Simulation summary

| Formula | Symmetry | Case | Functional | Work function [eV] |
|---|---|---|---|---|
| Y4Ir7Ga6 | Im-3m | (211) surface | DFT-r2SCAN | 3.6 |
| Cr2RhN | R3m | (11-20) surface, 8.0 Å film | DFT-r2SCAN | 4.4 |
| ScTiCo2 | - | (110) film, about 8 Å thick, with Lu for the outermost Sc | DFT-PBEsol | 3.8 |
| Cr8Mn3AgS16 (10-11) surface | R3m | terminated by S over S, Mn, 2 Cr (out of 3 Cr) and Ag | DFT-r2SCAN | 5.4 |
| Sc2Rh5ZnB2 | P4/mbm | (110) surface, ending in 2 Zn over ScRh2 | DFT-r2SCAN | 4.0 |
| MoAs2 (10-1) surface | C2/m | terminated by As over As and Mo | DFT-r2SCAN | 5.1 |
| marcasite-type CoSe2 (110) surface | - | terminated by Se over 2 Co | DFT-r2SCAN | 5.0 |
| CuPd2Pt (001) surface | Cmcm | film thickness 7.6 Å | r2SCAN+rVV10 | 5.3 |
| IrCaGe3 (101) surface | I4mm | terminated by a half-occupied layer of Ca over Ge | DFT-r2SCAN | 3.4 |
| La4Ge3 (110) surface | I-43d | terminated by LaGe over 2 La | DFT-r2SCAN | 2.8 |
| CoGdSi (103) surface | P4/nmm | terminated by Gd0.5Si0.5 (out of CoGdSi) over 0.5 Co (out of CoGdSi), GdCo0.5Si (out of CoGdSi), Gd0.5CoSi0.5 (out of CoGdSi) and CoGdSi | DFT-r2SCAN | 3.3 |
| MnWTa2 (001) surface | Pmma | film thickness 8.8 Å | r2SCAN+rVV10 | 5.0 |